- Ni₄Zr₃Ge₂ (P6̄2m): DFT-r2SCAN electric field gradient Vzz at Zr 1.96 ×10²¹ V/m², asymmetry parameter of the electric field gradient at Zr 0.47, absolute value of eQV_zz/h at the zirconium nucleus 8.32 MHz, highest Zr NQR frequency 2.40 MHz, electric field gradient Vzz at Ge -5.07 ×10²¹ V/m², asymmetry parameter of the electric field gradient at Ge 0.03
- NbKFr₂Te₄ (I4̄2m): r2SCAN+rVV10 electric field gradient Vzz at Nb -0.21 ×10²¹ V/m², asymmetry parameter of the electric field gradient at Nb 0.00, absolute value of eQV_zz/h at the niobium nucleus 1.63 MHz, highest Nb NQR frequency 0.272 MHz, electric field gradient Vzz at Te 3.67 ×10²¹ V/m², asymmetry parameter of the electric field gradient at Te 0.41
- Sc2Rh5SiB2 (P4/mbm): DFT-r2SCAN electric field gradient Vzz at Sc -2.25 ×10²¹ V/m², asymmetry parameter of the electric field gradient at Sc 0.20, absolute value of eQV_zz/h at the scandium nucleus 12.0 MHz, highest Sc NQR frequency 2.56 MHz, electric field gradient Vzz at Si 2.47 ×10²¹ V/m², asymmetry parameter of the electric field gradient at Si 0.00
- HgVBr2 (P2/c): r2SCAN+U+rVV10 electric field gradient Vzz at V -0.126 ×10²¹ V/m², asymmetry parameter of the electric field gradient at V 0.81, absolute value of eQV_zz/h at the vanadium nucleus 0.158 MHz, highest V NQR frequency 0.031 MHz, electric field gradient Vzz at Br -0.85 ×10²¹ V/m², asymmetry parameter of the electric field gradient at Br 0.96
- Ag₂Ba (I4₁/amd): DFT-r2SCAN electric field gradient Vzz at Ba 2.58 ×10²¹ V/m², asymmetry parameter of the electric field gradient at Ba 0.00, absolute value of eQV_zz/h at the barium nucleus 14.7 MHz, highest Ba NQR frequency 7.35 MHz, electric field gradient Vzz at Ag 9.73 ×10²¹ V/m², asymmetry parameter of the electric field gradient at Ag 0.37
- V2Ni3Ga (Cmmm): DFT-r2SCAN electric field gradient Vzz at V -0.81 ×10²¹ V/m², asymmetry parameter of the electric field gradient at V 0.05, absolute value of eQV_zz/h at the vanadium nucleus 1.02 MHz, highest V NQR frequency 0.219 MHz, electric field gradient Vzz at Ga 3.90 ×10²¹ V/m², asymmetry parameter of the electric field gradient at Ga 0.25
- TlTi₃C (Pm3̄m): DFT-r2SCAN electric field gradient Vzz at Ti -11.8 ×10²¹ V/m², asymmetry parameter of the electric field gradient at Ti 0.00, absolute value of eQV_zz/h at the titanium nucleus 70.3 MHz, highest Ti NQR frequency 15.1 MHz, electric field gradient Vzz at Tl -0.28 ×10²¹ V/m², asymmetry parameter of the electric field gradient at Tl 0.00
- RuMg₃ (Pmmn): DFT-r2SCAN electric field gradient Vzz at Ru -4.33 ×10²¹ V/m², asymmetry parameter of the electric field gradient at Ru 0.32, absolute value of eQV_zz/h at the ruthenium nucleus 48.1 MHz, highest Ru NQR frequency 14.2 MHz
- BaIn2GaSn (Imm2): DFT-r2SCAN electric field gradient Vzz at Ba -2.31 ×10²¹ V/m², asymmetry parameter of the electric field gradient at Ba 0.34, absolute value of eQV_zz/h at the barium nucleus 13.2 MHz, highest Ba NQR frequency 6.73 MHz, electric field gradient Vzz at Ga 5.28 ×10²¹ V/m², asymmetry parameter of the electric field gradient at Ga 0.80
- NpHBr₂ (P6₃/mmc): r2SCAN+rVV10 electric field gradient Vzz at H -0.46 ×10²¹ V/m², asymmetry parameter of the electric field gradient at H 0.02, absolute value of eQV_zz/h at the hydrogen nucleus 0.031 MHz, highest H NQR frequency 0.024 MHz, electric field gradient Vzz at Br 3.87 ×10²¹ V/m², asymmetry parameter of the electric field gradient at Br 0.21
- Pd8ZnSi2 (C2/m): DFT-r2SCAN electric field gradient Vzz at Zn 2.55 ×10²¹ V/m², asymmetry parameter of the electric field gradient at Zn 0.57, absolute value of eQV_zz/h at the zinc nucleus 7.51 MHz, highest Zn NQR frequency 2.13 MHz, electric field gradient Vzz at Si -0.75 ×10²¹ V/m², asymmetry parameter of the electric field gradient at Si 0.57
- C₁₂H₁₂BIN₈Pb (P1̄): r2SCAN+rVV10 electric field gradient Vzz at Pb -18.5 ×10²¹ V/m², asymmetry parameter of the electric field gradient at Pb 0.34, electric field gradient Vzz at B 0.093 ×10²¹ V/m², asymmetry parameter of the electric field gradient at B 0.97, absolute value of eQV_zz/h at the boron nucleus 0.091 MHz, highest B NQR frequency 0.052 MHz
- KLiF2 (P4/nmm): DFT-r2SCAN electric field gradient Vzz at K 1.33 ×10²¹ V/m², asymmetry parameter of the electric field gradient at K 0.00, absolute value of eQV_zz/h at the potassium nucleus 1.94 MHz, highest K NQR frequency 0.970 MHz, electric field gradient Vzz at Li 0.054 ×10²¹ V/m², asymmetry parameter of the electric field gradient at Li 0.00
- Pd₈P (I4/mmm): DFT-r2SCAN electric field gradient Vzz at P 1.21 ×10²¹ V/m², asymmetry parameter of the electric field gradient at P 0.00
- Ba3Sr4Mg2 (C2/m): DFT-r2SCAN electric field gradient Vzz at Mg -0.50 ×10²¹ V/m², asymmetry parameter of the electric field gradient at Mg 0.70, absolute value of eQV_zz/h at the magnesium nucleus 2.40 MHz, highest Mg NQR frequency 0.666 MHz
- Ta₂BaTl₂O₇ (I4/mmm): DFT-r2SCAN electric field gradient Vzz at Tl 6.70 ×10²¹ V/m², asymmetry parameter of the electric field gradient at Tl 0.00, electric field gradient Vzz at Ba 2.22 ×10²¹ V/m², asymmetry parameter of the electric field gradient at Ba 0.00, absolute value of eQV_zz/h at the barium nucleus 12.7 MHz, highest Ba NQR frequency 6.33 MHz
- ZnMn₂Hf₃ (P4/mmm): DFT-r2SCAN electric field gradient Vzz at Mn 0.32 ×10²¹ V/m², asymmetry parameter of the electric field gradient at Mn 0.00, absolute value of eQV_zz/h at the manganese nucleus 2.57 MHz, highest Mn NQR frequency 0.772 MHz, electric field gradient Vzz at Zn 0.36 ×10²¹ V/m², asymmetry parameter of the electric field gradient at Zn 0.00
- InPd₂Y₂ (Immm): DFT-r2SCAN electric field gradient Vzz at Y 3.20 ×10²¹ V/m², asymmetry parameter of the electric field gradient at Y 0.08, electric field gradient Vzz at Pd 14.0 ×10²¹ V/m², asymmetry parameter of the electric field gradient at Pd 0.00, absolute value of eQV_zz/h at the palladium nucleus 223 MHz, highest Pd NQR frequency 66.9 MHz
- CuPd₁₂Cr₃ (P4/mmm): DFT-r2SCAN electric field gradient Vzz at Cu 0.28 ×10²¹ V/m², asymmetry parameter of the electric field gradient at Cu 0.00, absolute value of eQV_zz/h at the copper nucleus 1.46 MHz, highest Cu NQR frequency 0.732 MHz
- GaInCu₂Te₄ (I4̄2m): r2SCAN+rVV10 electric field gradient Vzz at Te -26.9 ×10²¹ V/m², asymmetry parameter of the electric field gradient at Te 0.63
- RhAl4Ge (I41/amd): DFT-r2SCAN electric field gradient Vzz at Al -3.30 ×10²¹ V/m², asymmetry parameter of the electric field gradient at Al 0.62, absolute value of eQV_zz/h at the aluminum nucleus 11.7 MHz, highest Al NQR frequency 3.29 MHz, electric field gradient Vzz at Ge 0.85 ×10²¹ V/m², asymmetry parameter of the electric field gradient at Ge 0.00
- Pd₂Ni₂TiHf₂As₄ (Pm): DFT-r2SCAN electric field gradient Vzz at Ti -1.27 ×10²¹ V/m², asymmetry parameter of the electric field gradient at Ti 0.64, absolute value of eQV_zz/h at the titanium nucleus 7.59 MHz, highest Ti NQR frequency 1.56 MHz
- PdGeAs₄ (P2₁/c): DFT-r2SCAN electric field gradient Vzz at Ge -0.98 ×10²¹ V/m², asymmetry parameter of the electric field gradient at Ge 0.11, absolute value of eQV_zz/h at the germanium nucleus 4.62 MHz, highest Ge NQR frequency 0.769 MHz
- Pa₂RaN₄ (Fd3̄m): DFT-r2SCAN electric field gradient Vzz at Ra 0.00 ×10²¹ V/m², electric field gradient Vzz at Pa -83.0 ×10²¹ V/m², asymmetry parameter of the electric field gradient at Pa 0.00, electric field gradient Vzz at N -0.30 ×10²¹ V/m², asymmetry parameter of the electric field gradient at N 0.00, absolute value of eQV_zz/h at the nitrogen nucleus 0.149 MHz
- rutile vanadium dioxide: r2SCAN+U electric field gradient Vzz at V 4.30 ×10²¹ V/m², asymmetry parameter of the electric field gradient at V 0.28, absolute value of eQV_zz/h at the vanadium nucleus 5.40 MHz, highest V NQR frequency 1.15 MHz, electric field gradient Vzz at O -2.57 ×10²¹ V/m², asymmetry parameter of the electric field gradient at O 0.30
- Ga₂La₂Si (Cmcm): DFT-r2SCAN electric field gradient Vzz at Si -2.20 ×10²¹ V/m², asymmetry parameter of the electric field gradient at Si 0.82
- Pt₆NiTi (P4/mmm): DFT-r2SCAN electric field gradient Vzz at Ti -1.14 ×10²¹ V/m², asymmetry parameter of the electric field gradient at Ti 0.00, absolute value of eQV_zz/h at the titanium nucleus 6.79 MHz, highest Ti NQR frequency 1.46 MHz, electric field gradient Vzz at Ni -10.2 ×10²¹ V/m², asymmetry parameter of the electric field gradient at Ni 0.00
- LaAgAu2Al2 (P-3m1): DFT-r2SCAN electric field gradient Vzz at La -3.63 ×10²¹ V/m², asymmetry parameter of the electric field gradient at La 0.00, absolute value of eQV_zz/h at the lanthanum nucleus 18.1 MHz, highest La NQR frequency 3.87 MHz, asymmetry parameter of the electric field gradient at Ag 0.00
- Ga₂Rh₅HfY₂ (P4/mbm): DFT-r2SCAN electric field gradient Vzz at Y -3.95 ×10²¹ V/m², asymmetry parameter of the electric field gradient at Y 0.81, electric field gradient Vzz at Hf -3.29 ×10²¹ V/m², asymmetry parameter of the electric field gradient at Hf 0.00, absolute value of eQV_zz/h at the hafnium nucleus 268 MHz, highest Hf NQR frequency 57.5 MHz
- Pd₄La₃Ge₂Si₂ (Immm): DFT-r2SCAN electric field gradient Vzz at Ge -0.88 ×10²¹ V/m², asymmetry parameter of the electric field gradient at Ge 0.36, absolute value of eQV_zz/h at the germanium nucleus 4.16 MHz, highest Ge NQR frequency 0.686 MHz, electric field gradient Vzz at Si 1.43 ×10²¹ V/m², asymmetry parameter of the electric field gradient at Si 0.94
- silver antimony selenide (C2/c): DFT-r2SCAN electric field gradient Vzz at Se 18.9 ×10²¹ V/m², asymmetry parameter of the electric field gradient at Se 0.79
- La2Pt4BiSb3 (P-4m2): DFT-r2SCAN electric field gradient Vzz at La 1.60 ×10²¹ V/m², asymmetry parameter of the electric field gradient at La 0.44, absolute value of eQV_zz/h at the lanthanum nucleus 7.96 MHz, highest La NQR frequency 1.67 MHz, electric field gradient Vzz at Bi -33.3 ×10²¹ V/m², asymmetry parameter of the electric field gradient at Bi 0.00